DFT results

## HfV3Ga2N2 [No. 156]
r2SCAN results
unit cell volume: 100.2 Å³
number of atoms in the cell: 8

## Cu4AlGa3O8 [No. 12]
SevenNet-l3i5 (machine-learned potential) results
unit cell volume: 354.0 Å³
number of atoms in the cell: 32

## strontium disulfide [No. 140]
r2SCAN results
unit cell volume: 288.5 Å³
number of formula units Z: 4

## WPS5 [No. 15]
PBEsol results
unit cell volume (Z = 4): 582.8 Å³

## FrK3I4 [Cmmm]
r2SCAN results
unit cell volume: 788.0 Å³
number of atoms in the cell: 16

## Hf3TiN2 [No. 38]
r2SCAN results
unit cell volume: 175.2 Å³
number of formula units Z: 2

## antifluorite Rb2S [Fm-3m]
PBE results
unit cell volume (Z = 4): 483.9 Å³

## Al5O6 [No. 12]
r2SCAN results
unit cell volume: 503.4 Å³
number of atoms in the cell: 44

## ordered CaTe0.2Se0.8 [No. 71]
PBEsol results
unit cell volume: 528.9 Å³
number of atoms in the cell: 20

## zirconium orthogermanate [No. 119]
LDA results
unit cell volume (12 atoms): 146.3 Å³

## Zr4PtNi [No. 123]
r2SCAN+rVV10 results
unit cell volume: 114.5 Å³
number of formula units Z: 1

## GaAl2As3 [No. 119]
PBEsol results
unit cell volume (12 atoms): 273.5 Å³

## ordered Mg0.25Cd0.75O [No. 6]
PET-OMat-S (machine-learned potential) results
unit cell volume (8 atoms): 126.0 Å³

## TaNb2B2 [No. 127]
r2SCAN results
unit cell volume (Z = 2): 126.8 Å³

## ordered Sn0.25Ge0.125Si0.625 [No. 8]
GFN1-xTB (tight binding) results
unit cell volume: 388.9 Å³
number of atoms in the cell: 16

## (H3O)CdCl2F [No. 164]
r2SCAN+rVV10 results
unit cell volume: 222.6 Å³
number of atoms in the cell: 16

## Pb5S2I6 [No. 12]
SCAN results
unit cell volume: 957.8 Å³
number of formula units Z: 2

## SrHgO2 [No. 166]
HSE06 results
unit cell volume (hexagonal axes): 244.8 Å³
number of atoms in the cell: 12

## MgZn2P2 [No. 115]
r2SCAN results
unit cell volume: 97.30 Å³
number of formula units Z: 1
volume per atom: 19.46 Å³

## hexacarbonylchromium(0) [No. 62]
r2SCANh results
unit cell volume (Z = 4): 806.5 Å³

## Mg4V6N12Te [No. 217]
r2SCAN results
unit cell volume (Z = 2): 713.5 Å³

## K2CuNbS4 [No. 70]
r2SCAN+rVV10 results
unit cell volume (Z = 8): 1635 Å³

## MgHg3S4 [No. 160]
MACE-MPA-0 (machine-learned potential) results
unit cell volume (hexagonal axes): 627.3 Å³
number of formula units Z: 3

## TiCrCN [R3m]
PBEsol results
remark: not the ground state
unit cell volume (hexagonal axes): 107.6 Å³
number of atoms in the cell: 12

## ZnCP2 [I-42d]
r2SCAN+rVV10 results
unit cell volume: 223.8 Å³
number of atoms in the cell: 16
volume per atom: 13.99 Å³

## boron trisulfide [No. 148]
optB86b-vdW results
unit cell volume (hexagonal axes, 30 atoms): 534.3 Å³
volume per atom: 17.81 Å³

## TaCoNi2 [No. 139]
r2SCAN results
unit cell volume: 96.48 Å³
number of atoms in the cell: 8

## SrZrAs2O8 [No. 12]
r2SCAN results
unit cell volume (24 atoms): 359.7 Å³

## NbNiPd2 [No. 59]
r2SCAN results
unit cell volume (Z = 2): 114.3 Å³

## Ba2AuAs [No. 225]
PBE0-1/3 results
unit cell volume (16 atoms): 509.6 Å³

## RbSeO2F [No. 8]
r2SCAN results
unit cell volume (Z = 2): 184.0 Å³
volume per atom: 18.40 Å³

## quartz-type germanium(IV) oxide
PBE results
unit cell volume (Z = 3): 129.6 Å³